Computed values

intermetallic CaAu₅Zn (space group I4̄m2, #119)
functional: r²SCAN
remark: elastically unstable
mass density: 13.7 g/cm^3

ZnAlGeN₃ (space group I4̄2d, #122)
functional: r²SCAN
mass density: 5.21 g/cm^3
ΔE vs. competing phases: 17 meV atom⁻¹
cohesive energy: 4.64 eV atom⁻¹